At the r²SCAN level, orthorhombic Sr₃Pd₄Ge₄ in #71 shows a ρλ product along the least favorable axis of 50.7 ×10⁻¹⁶ Ω m². At the r²SCAN level, tetragonal MnCoAl₂ in #123 shows a ρλ product along the least favorable axis of 17.7 ×10⁻¹⁶ Ω m² and a transport spin polarization Pt of 27 %.